| crystal | symmetry | system | functional | remark | result |
|---|---|---|---|---|---|
| LiOH·H2O | #12 | n-type conduction | r2SCAN+SOC | - | highest power factor over relaxation time (300 K) 3.1 ×10¹⁰ W/(m K² s); highest power factor over relaxation time (600 K) 8.7 ×10¹⁰ W/(m K² s); highest power factor over relaxation time (900 K) 16 ×10¹⁰ W/(m K² s) |
| HfTiSe4 | #10 | n-type conduction | r2SCAN+SOC | The undoped crystal's own electrons and holes change the coefficient by 10 μV/K or more up to 10²⁰ per cm³ at 300 K, up to 10²⁰ at 600 K and up to 10²¹ at 900 K, and the second set's often at heavier doping and lower temperature too. Those values, of which some even have their sign reversed, hang on the overlap, and on giving electrons and holes the same relaxation time. r2SCAN can close a real gap. HSE06 gives these bands a gap of 0.27 eV | highest power factor over relaxation time (with a coefficient of at least 100 microvolt per K, 300 K) 21 ×10¹⁰ W/(m K² s) |
| rhombohedral tungsten disulfide | - | n-type conduction | HSE06+SOC | - | highest power factor over relaxation time (with a coefficient of at least 100 microvolt per K, 300 K) 22 ×10¹⁰ W/(m K² s) |
| C7H5KOS (potassium thiobenzoate) | #15 | n-type conduction | HSE06+SOC | - | highest power factor over relaxation time (300 K) 3.7 ×10¹⁰ W/(m K² s); highest power factor over relaxation time (600 K) 6.7 ×10¹⁰ W/(m K² s); highest power factor over relaxation time (900 K) 8.2 ×10¹⁰ W/(m K² s) |
| CaCuScSe3 | #11 | hole-type charge carriers | HSE06+SOC | - | highest power factor over relaxation time (300 K) 10 ×10¹⁰ W/(m K² s); highest power factor over relaxation time (600 K) 19 ×10¹⁰ W/(m K² s); highest power factor over relaxation time (900 K) 25 ×10¹⁰ W/(m K² s) |
| La4N2S3 | #58 | hole-type charge carriers | HSE06+SOC | - | highest power factor over relaxation time (300 K) 6.8 ×10¹⁰ W/(m K² s); highest power factor over relaxation time (600 K) 13 ×10¹⁰ W/(m K² s); highest power factor over relaxation time (900 K) 19 ×10¹⁰ W/(m K² s) |
| Cu3NbSe2S2 | #35 | hole-type charge carriers | r2SCAN+SOC | - | highest power factor over relaxation time (with a coefficient of at least 100 microvolt per K, 300 K) 13 ×10¹⁰ W/(m K² s) |
| ZnAl2Se2S2 | #5 | n-type conduction | r2SCAN+SOC | - | highest power factor over relaxation time (with a coefficient of at least 100 microvolt per K, 300 K) 2.4 ×10¹⁰ W/(m K² s); highest power factor over relaxation time (with a coefficient of at least 100 microvolt per K, 600 K) 20 ×10¹⁰ W/(m K² s) |
| TeSe | #1 | n-type conduction | HSE06+SOC | - | highest power factor over relaxation time (with a coefficient of at least 100 microvolt per K, 300 K) 3.8 ×10¹⁰ W/(m K² s) |
| BaS3 (barium trisulfide) | #113 | n-type conduction | HSE06+SOC | - | highest power factor over relaxation time (300 K) 6.0 ×10¹⁰ W/(m K² s); highest power factor over relaxation time (600 K) 22 ×10¹⁰ W/(m K² s); highest power factor over relaxation time (900 K) 40 ×10¹⁰ W/(m K² s) |
| orthorhombic calcium chloride | #58 | n-type conduction | r2SCAN+SOC | - | highest power factor over relaxation time (300 K) 10 ×10¹⁰ W/(m K² s); highest power factor over relaxation time (600 K) 33 ×10¹⁰ W/(m K² s); highest power factor over relaxation time (900 K) 56 ×10¹⁰ W/(m K² s) |
| Li3AlH6 | R-3 | holes | HSE06+SOC | - | highest power factor over relaxation time (300 K) 22 ×10¹⁰ W/(m K² s); highest power factor over relaxation time (600 K) 53 ×10¹⁰ W/(m K² s); highest power factor over relaxation time (900 K) 80 ×10¹⁰ W/(m K² s) |
| K3AlF6 (potassium hexafluoroaluminate) | #225 | hole-type charge carriers | HSE06+SOC | The holes are so heavy that they may hop rather than move in bands, which the calculation assumes | highest power factor over relaxation time (300 K) 19 ×10¹⁰ W/(m K² s); highest power factor over relaxation time (600 K) 18 ×10¹⁰ W/(m K² s); highest power factor over relaxation time (900 K) 15 ×10¹⁰ W/(m K² s) |
| Ba2Ag2HfSe5 | #12 | hole-type charge carriers | HSE06+SOC | - | highest power factor over relaxation time (with a coefficient of at least 100 microvolt per K, 600 K) 7.9 ×10¹⁰ W/(m K² s); highest power factor over relaxation time (with a coefficient of at least 100 microvolt per K, 900 K) 16 ×10¹⁰ W/(m K² s) |
| Zn3P2S8 | #118 | n-type conduction | r2SCAN+SOC | - | highest power factor over relaxation time (300 K) 5.5 ×10¹⁰ W/(m K² s); highest power factor over relaxation time (600 K) 13 ×10¹⁰ W/(m K² s); highest power factor over relaxation time (900 K) 20 ×10¹⁰ W/(m K² s) |
| SrTiV2O8 | #12 | hole-type charge carriers | HSE06+SOC | - | highest power factor over relaxation time (300 K) 8.5 ×10¹⁰ W/(m K² s); highest power factor over relaxation time (600 K) 19 ×10¹⁰ W/(m K² s); highest power factor over relaxation time (900 K) 26 ×10¹⁰ W/(m K² s) |